{"compound": "pyrochlore Pt₂Tl₂O₇", "system": "at T = 600 K", "method": "r²SCAN", "frequency at 50% cumulative lattice thermal conductivity for 100 nm grains [cm^-1]": 69, "frequency at 90% cumulative lattice thermal conductivity for 100 nm grains [cm^-1]": 317}
{"compound": "SrNi2TeO6", "space_group": "R3", "system": "at 600 K", "method": "r²SCAN+U", "frequency at 50% cumulative lattice thermal conductivity for 100 nm grains [cm^-1]": 67, "frequency at 90% cumulative lattice thermal conductivity for 100 nm grains [cm^-1]": 163}
{"compound": "SnBi₂SrS₆", "space_group": "R3", "system": "at T = 300 K", "method": "r²SCAN+rVV10", "frequency at 50% cumulative lattice thermal conductivity for 100 nm grains [cm^-1]": 35, "frequency at 90% cumulative lattice thermal conductivity for 100 nm grains [cm^-1]": 109}
{"compound": "YCN₂F", "space_group": "P2₁/m", "system": "at T = 300 K", "method": "r²SCAN", "frequency at 50% cumulative lattice thermal conductivity for 100 nm grains [cm^-1]": 94, "frequency at 90% cumulative lattice thermal conductivity for 100 nm grains [cm^-1]": 256}
{"compound": "TlIO₄", "space_group": "I4₁/a", "system": "at T = 300 K", "method": "r²SCAN", "frequency at 50% cumulative lattice thermal conductivity for 100 nm grains [cm^-1]": 28, "frequency at 90% cumulative lattice thermal conductivity for 100 nm grains [cm^-1]": 134}
{"compound": "ZnCd₄Te₅", "space_group": "R3m", "system": "at T = 300 K", "method": "r²SCAN+rVV10", "frequency at 50% cumulative lattice thermal conductivity for 100 nm grains [cm^-1]": 34, "frequency at 90% cumulative lattice thermal conductivity for 100 nm grains [cm^-1]": 89}
{"compound": "CrYS₃", "space_group": "Pnma", "system": "at T = 300 K", "method": "r²SCAN", "frequency at 50% cumulative lattice thermal conductivity for 100 nm grains [cm^-1]": 82, "frequency at 90% cumulative lattice thermal conductivity for 100 nm grains [cm^-1]": 236}
{"compound": "alpha-Ta₃Ge", "system": "at T = 300 K", "method": "r²SCAN", "frequency at 50% cumulative lattice thermal conductivity for 100 nm grains [cm^-1]": 59, "frequency at 90% cumulative lattice thermal conductivity for 100 nm grains [cm^-1]": 110}
{"compound": "Ca₃P₂", "space_group": "C2/m", "system": "at T = 300 K", "method": "r²SCAN+rVV10", "frequency at 50% cumulative lattice thermal conductivity for 100 nm grains [cm^-1]": 69, "frequency at 90% cumulative lattice thermal conductivity for 100 nm grains [cm^-1]": 186}
{"compound": "BaNiSe₂O₈", "space_group": "R-3", "system": "at T = 600 K", "method": "r²SCAN+U", "frequency at 50% cumulative lattice thermal conductivity for 100 nm grains [cm^-1]": 61, "frequency at 90% cumulative lattice thermal conductivity for 100 nm grains [cm^-1]": 188}
{"compound": "SnGaAsO₆", "space_group": "P-31c", "system": "at T = 300 K", "method": "r²SCAN", "frequency at 50% cumulative lattice thermal conductivity for 100 nm grains [cm^-1]": 119, "frequency at 90% cumulative lattice thermal conductivity for 100 nm grains [cm^-1]": 266}
{"compound": "Ge3Si2O(PO4)6", "space_group": "P-31c", "system": "at 600 K", "method": "r²SCAN", "frequency at 50% cumulative lattice thermal conductivity for 100 nm grains [cm^-1]": 77, "frequency at 90% cumulative lattice thermal conductivity for 100 nm grains [cm^-1]": 316}
{"compound": "Tb6OsI10", "space_group": "P-1", "system": "at 600 K", "method": "r²SCAN+rVV10", "frequency at 50% cumulative lattice thermal conductivity for 100 nm grains [cm^-1]": 21, "frequency at 90% cumulative lattice thermal conductivity for 100 nm grains [cm^-1]": 61}
{"compound": "CaAl2S4", "space_group": "Cccm", "system": "at 300 K", "method": "r²SCAN", "frequency at 50% cumulative lattice thermal conductivity for 100 nm grains [cm^-1]": 115, "frequency at 90% cumulative lattice thermal conductivity for 100 nm grains [cm^-1]": 341}
{"compound": "NbCrO₄", "space_group": "I4₁md", "system": "at T = 300 K", "method": "r²SCAN+U", "frequency at 50% cumulative lattice thermal conductivity for 100 nm grains [cm^-1]": 136, "frequency at 90% cumulative lattice thermal conductivity for 100 nm grains [cm^-1]": 294}
{"compound": "HfAg₄Te₄", "space_group": "I-42m", "system": "at T = 300 K", "method": "r²SCAN+rVV10", "frequency at 50% cumulative lattice thermal conductivity for 100 nm grains [cm^-1]": 20, "frequency at 90% cumulative lattice thermal conductivity for 100 nm grains [cm^-1]": 49}
{"compound": "PtCaSr₃O₆", "space_group": "R-3c", "system": "at T = 600 K", "method": "r²SCAN", "frequency at 50% cumulative lattice thermal conductivity for 100 nm grains [cm^-1]": 79, "frequency at 90% cumulative lattice thermal conductivity for 100 nm grains [cm^-1]": 199}
{"compound": "MoNa₂O₄", "space_group": "Fd-3m", "system": "at T = 600 K", "method": "r²SCAN", "frequency at 50% cumulative lattice thermal conductivity for 100 nm grains [cm^-1]": 75, "frequency at 90% cumulative lattice thermal conductivity for 100 nm grains [cm^-1]": 825}
{"compound": "Ir4Si5", "space_group": "P21/m", "system": "at 300 K", "method": "r²SCAN", "frequency at 50% cumulative lattice thermal conductivity for 100 nm grains [cm^-1]": 77, "frequency at 90% cumulative lattice thermal conductivity for 100 nm grains [cm^-1]": 146}
{"compound": "Zn₄MgO₅", "space_group": "P3m1", "system": "at T = 600 K", "method": "r²SCAN", "frequency at 50% cumulative lattice thermal conductivity for 100 nm grains [cm^-1]": 108, "frequency at 90% cumulative lattice thermal conductivity for 100 nm grains [cm^-1]": 259}
{"compound": "B-type Ho₂O₃", "system": "at T = 300 K", "method": "r²SCAN", "frequency at 50% cumulative lattice thermal conductivity for 100 nm grains [cm^-1]": 81, "frequency at 90% cumulative lattice thermal conductivity for 100 nm grains [cm^-1]": 205}
{"compound": "VO(OH)2", "space_group": "C2/c", "system": "at 300 K", "method": "r²SCAN+U+rVV10", "frequency at 50% cumulative lattice thermal conductivity for 100 nm grains [cm^-1]": 133, "frequency at 90% cumulative lattice thermal conductivity for 100 nm grains [cm^-1]": 352}
{"compound": "LaSi₃N₅", "space_group": "P2₁2₁2₁", "system": "at T = 600 K", "method": "r²SCAN", "frequency at 50% cumulative lattice thermal conductivity for 100 nm grains [cm^-1]": 82, "frequency at 90% cumulative lattice thermal conductivity for 100 nm grains [cm^-1]": 473}
{"compound": "SnRh₂MgO₆", "space_group": "R3", "system": "at T = 300 K", "method": "r²SCAN", "frequency at 50% cumulative lattice thermal conductivity for 100 nm grains [cm^-1]": 99, "frequency at 90% cumulative lattice thermal conductivity for 100 nm grains [cm^-1]": 214}